Calculated properties

Formula & Symmetry & Functional & Remark & Result \\
\hline
A15 V3Sn & Pm-3n & PET-OMat-S (machine-learned potential) & - & volume of the unit cell (Z = 2) 122.3 Å³ \\
T′-La2PdO4 & I4/mmm & r2SCAN meta-GGA & - & volume of the unit cell 208.0 Å³; number of atoms in the cell 14 \\
Ti & P6/mmm & DFT (PBEsol) & - & unit-cell volume (3 atoms) 49.41 Å³ \\
α-YSF & P4/nmm & MS-B86bl & - & unit-cell volume 99.37 Å³; number of atoms in the cell 6 \\
V2Fe4H & P4/mmm & r2SCAN meta-GGA & - & unit cell volume 75.60 Å³; number of atoms in the cell 7 \\
TaMo8Fe & P4/m & r2SCAN meta-GGA & - & unit cell volume 155.2 Å³; number of atoms in the cell 10; volume per atom 15.52 Å³ \\
NaGaSe2 & I4/mcm & r2SCAN meta-GGA & - & unit-cell volume 369.8 Å³; number of atoms in the cell 16 \\
VW2Si6 & C2/m & PET-OMat-S (machine-learned potential) & - & unit cell volume (Z = 2) 241.8 Å³ \\
Mo2STe3 & P3m1 & rev-vdW-DF2 & - & unit cell volume 139.3 Å³; number of formula units Z 1; volume per atom 23.22 Å³ \\
La2Ni2SnSiAs2 & P4mm & DFT (PBEsol) & - & volume of the conventional unit cell 166.5 Å³; number of formula units Z 1 \\
HgZrO2Se & P4/mmm & DFT (PBEsol) & - & unit cell volume (Z = 1) 92.04 Å³; volume per atom 18.41 Å³ \\
Al2SeS & P-3m1 & PBE+D3(BJ) & doubtful & volume of the unit cell 183.4 Å³; number of formula units Z 2 \\